tetragonal SrCu2S2 (space group I4_1/amd) was studied in r²SCAN, where its cell volume V equals 442.0 Å³ and its number of atoms in the cell equals 20. triclinic Rb8Ge4Sb4O3S13I4 (space group P1) was studied in r2SCAN+rVV10, where its conventional cell volume (36 atoms) equals 1108 Å³. Within PBEsol, trigonal InGa5P3As3 (space group P3m1) is found to have a unit cell volume of 266.5 Å³ and a number of atoms in the cell of 12. hexagonal HfZr3Nb4N8 (space group P-6m2) was studied in PBEsol, where its volume of the conventional unit cell equals 176.2 Å³ and its number of formula units Z equals 1. rhombohedral TlScO2 (space group R-3m) was studied in r²SCAN, where its conventional cell volume (hexagonal axes, 12 atoms) equals 175.1 Å³. tetragonal SbNbO4 (space group I-4m2) was studied in SevenNet-0 (machine-learned potential), where its volume of the unit cell equals 186.3 Å³ and its number of formula units Z equals 2. Within BEEF-vdW, Li2SiO3 (space group Cmc21) is found to have a volume of the conventional unit cell of 242.9 Å³, a number of atoms in the cell of 24 and a volume per atom of 10.12 Å³. trigonal Ti3Ru3C4 (space group P3m1) was studied in HSE06, where its volume of the conventional unit cell (10 atoms) equals 121.6 Å³.